Simulation summary

## Sc2S3 (space group R-3c), +1.6% biaxial strain in the (11-20) plane, other dimensions held
GGA-PBEsol results
static permittivity: 24.9

## Mg<sub>2</sub>SrSb<sub>2</sub> (space group P-3m1)
r2SCAN and r2SCAN+rVV10 results
static permittivity: 13.6

## LaPdSbO6 (space group P312)
r²SCAN results
static permittivity: 14.5

## Ti<sub>3</sub>Sr<sub>2</sub>O<sub>8</sub> (space group Cmm2)
r2SCANh results
static permittivity: 92.5

## CdSe (space group P42/mnm)
GAM results
remark: doubtful
static permittivity: 11.9
measured: CdSe (P63mc): static permittivity 9.7 (low frequency)

## NbSbO<sub>4</sub> (space group Pna2<sub>1</sub>)
r2SCAN+D3 results
static permittivity: 63.4

## La<sub>2</sub>UO<sub>6</sub> (space group P-3m1)
r²SCAN results
static permittivity: 24.6

## ordered CuBS<sub>0.5</sub>Te<sub>1.5</sub> (space group C2)
GGA-PBEsol results
remark: doubtful
static permittivity: 12.4

## Al<sub>4</sub>CO<sub>4</sub> (space group Cmc2<sub>1</sub>), -1% strain applied along the [010] axis
r2SCAN+D3(BJ)-ATM results
static permittivity: 5.9

## C<sub>10</sub>H<sub>8</sub>CoN<sub>6</sub>O<sub>4</sub>S<sub>2</sub> (space group P-1)
r2SCAN+rVV10 and HSE06 results
static permittivity: 5.0

## ordered CaZr<sub>0.5</sub>Ti<sub>0.5</sub>O<sub>3</sub> (space group P2<sub>1</sub>/c)
r²SCAN results
static permittivity: 60.2

## YHSSe (space group P2<sub>1</sub>/m)
r²SCAN results
static permittivity: 11.0

## SnZrCa<sub>2</sub>N<sub>4</sub> (space group P2/m)
r²SCAN results
static permittivity: 58.5

## Mg4Mo2O9 (space group P-3c1)
r²SCAN results
static permittivity: 18.2

## BAsO<sub>3</sub> (space group Pna2<sub>1</sub>)
r²SCAN results
static permittivity: 4.4

## C6H12Li2O12S2 (space group P-1)
r2SCAN and r2SCAN+rVV10 results
static permittivity: 5.0

## Sn<sub>2</sub>O(C<sub>4</sub>O<sub>4</sub>)·H<sub>2</sub>O (space group C2/m)
r2SCAN and r2SCAN+rVV10 results
static permittivity: 14.8

## TiAg<sub>2</sub>BaF<sub>8</sub> (space group P2/m), under biaxial strain of -1.5% in the (100) plane
r²SCAN results
static permittivity: 9.8

## SrVO(PO4) (space group C2/c)
r2SCAN+U and HSE06 results
static permittivity: 14.0

## SrCaMgAsP (space group Cmc21)
GGA-PBEsol results
remark: doubtful
static permittivity: 17.5

## TaAlBa<sub>2</sub>O<sub>6</sub> (space group Fm-3m), same cell size and shape as Sr<sub>2</sub>AlTaO<sub>6</sub>
r²SCAN results
static permittivity: 17.3

## Ba2SrCaS4 (space group P2/m)
r2SCAN and r2SCAN+rVV10 results
static permittivity: 12.1

## WKCsO<sub>2</sub>F<sub>4</sub> (space group Cm)
r²SCAN results
static permittivity: 8.4

## ordered Cd<sub>0.8</sub>Zn<sub>0.2</sub>Te (space group Imm2)
GGA-PBEsol results
remark: doubtful
static permittivity: 12.0

## CsGaC2S6 (space group R-3)
GGA-PBEsol results
remark: doubtful
static permittivity: 13.2

## ordered Ba<sub>1.5</sub>Sr<sub>0.5</sub>HfSe<sub>4</sub> (space group C2)
GGA-PBEsol results
static permittivity: 10.8

## MgV2O2F8 (space group C2/m)
r2SCAN and r2SCAN+rVV10 results
static permittivity: 4.6

## MgHgCd2S4 (space group I-42m)
r2SCAN and r2SCAN+rVV10 results
static permittivity: 10.0

## zinc-blende GaAs (space group F-43m)
LDA results
static permittivity: 15.8
measured: static permittivity 13.1 (300 K)

## SbScO3 (space group R3m)
GGA-PBEsol results
static permittivity: 12.8

## HfS3 (space group Cmcm)
r2SCAN and r2SCAN+rVV10 results
static permittivity: 9.7

## Sr<sub>3</sub>GeO (space group Pnma)
r²SCAN results
static permittivity: 26.3